Sn2ZnCdAs4 in I-4, #82; PBE0-1/3; computed energy band gap 1.59 eV
Zr6MoIn in R-3; r²SCAN; interband ε2 at 3 eV 17; interband ε2 at 5 eV 9.3
B2 PrMg(110) grown on hexagonal WC(10-10); r2SCAN+rVV10; work of separation 3.41 J m-2; shortest interatomic distance across the interface 2.33 Å; contact potential difference V_CPD -1.98 eV
Sn2Pd7Ba3 in R-3m, #166; r²SCAN; CIE L* 77; a* (CIELAB colour) 0.00; colour coordinate b* 3; CIELAB chroma C* 3
Rh2LaO5 in Pnma, #62; r²SCAN; mean Bader atomic volume of lanthanum 16.8 Å^3; mean Bader atomic volume of rhodium 11.4 Å^3; mean Bader atomic volume of oxygen 10.9 Å^3
GeSe3 in Cmce, #64; r2SCAN+rVV10; theoretical density 4.51 g/cm^3; E_compound − E_competing phases 66 meV atom⁻¹; cohesion energy 3.20 eV per atom; vs measured: GeSe3 (amorphous): density 4.355 g/cm³ (293 K)
HgCd2SeTeS in C2, #5; r2SCAN+D3(BJ); mean atomic volume 29.2 Å³/atom
Rh2O3(III)-type In2O3; r²SCAN; a 5.515 Å; unit cell dimension b 5.700 Å; cell length c 15.95 Å; theoretical density 7.356 g/cm^3; average nearest-neighbor distance ⟨dNN⟩ 2.128 Å; vs measured: In2O3 (bcc, Ia-3): density 7.18 g/cm³
Sn4Pd2Ba3 in C2/m, #12; r²SCAN; C44 22.0 GPa; C55 25.2 GPa; C66 19.2 GPa; C15 -9.7 GPa; C25 -15.4 GPa; C35 -11.9 GPa
Pd5Ge in Cmmm, #65; r²SCAN; C11 211 GPa; C12 176 GPa; C13 144 GPa; C22 199 GPa; C23 177 GPa; C33 202 GPa
AgLuTe2 in P-421m, #113; GGA-PBEsol; mean atomic volume 27.1 Å³/atom
Ag2TeS in Cmc21, #36; HSE06 + spin-orbit coupling; Seebeck coefficient S (undoped, DOS scattering, 300 K) -2 uV/K; Seebeck coefficient S (undoped, DOS scattering, 600 K) -3 uV/K; Seebeck coefficient S (undoped, DOS scattering, 900 K) -2 uV/K
CsPrTeCl2 in Pnma; r2SCAN+rVV10; CBM effective mass 0.82 mₑ
Au3Pt in I4/mmm, #139; r²SCAN; product of resistivity and electron mean free path along the least favourable axis 12.2 ×10⁻¹⁶ Ω m²
Ta2BaSe2S2 in Pmm2, #25; r2SCAN+rVV10; mean atomic volume 23.0 Å³/atom
trigonal Te, substitutional Br dopant; HSE; E(0/1+) - E_VBM 0.52 eV; acceptor ionization energy (1-/0) 0.59 eV
TiNi9Si2 in P4/mmm; r²SCAN; interband ε2 at 0.5 eV 32; interband ε2 at 0.75 eV 49; interband ε2 at 1 eV 56; interband ε2 at 1.25 eV 55; interband ε2 at 1.5 eV 56; interband ε2 at 2 eV 29
KMgN2H3 in Pnma, #62, free carriers (electrons); HSE06 + spin-orbit coupling; Seebeck coefficient at 900 K and a carrier concentration of 1e+18 cm⁻³ -527 uV/K; Seebeck coefficient at 900 K and a carrier concentration of 1e+19 cm⁻³ -331 uV/K; Seebeck coefficient at 900 K and a carrier concentration of 1e+20 cm⁻³ -150 uV/K
La6Ir3P in P21/m; r²SCAN; Vzz at the P nucleus 1.49 ×10²¹ V/m²; (Vxx − Vyy)/Vzz at the P site 0.11
In4AuPd5 in P4/mmm, #123; r²SCAN; bare intraband plasma frequency ħω_p 6.81 eV; smallest principal value of unscreened ħω_p 5.81 eV; energy of the lowest plasmon mode 11.18 eV; plasmonic figure of merit −ε′/ε″ at 633 nm 0.94; fraction of incident sunlight absorbed by an opaque specimen 31 %; visible transmittance T_vis at a film thickness of 10 nm 43 %
cubic double perovskite GaSr2SbO6, positive charge carriers (holes); HSE06 + spin-orbit coupling; (S²σ/τ)_max at T = 300 K 30 ×10¹⁰ W/(m K² s); (S²σ/τ)_max at T = 600 K 61 ×10¹⁰ W/(m K² s); (S²σ/τ)_max at T = 900 K 78 ×10¹⁰ W/(m K² s)
Fe2NiPt4Cu in P4mm; r2SCAN + spin-orbit coupling; μ₀M_spin 0.94 T
BiCa2As2 in P4/mbm, #127; r2SCAN+rVV10; G-modulus 26.6 GPa; modulus of elasticity in tension 68.8 GPa; lateral contraction ratio ν 0.29; theoretical density 5.75 g/cm^3; bulk modulus −V(∂P/∂V) 54.9 GPa; universal anisotropy 1.1
VMnCoPt in Pmmm; GGA-PBEsol (remark: doubtful); formation enthalpy -0.34 eV per atom